Computed values

crystal	space group	method	result
NbP	I4$_1$md	r2SCAN+rVV10	cell volume V (8 atoms) 128.2 Å³; volume per atom 16.03 Å³
PtMg$_2$La$_4$Ge$_3$	Immm	PBE	unit cell volume (Z = 4) 1042 Å³; volume per atom 26.06 Å³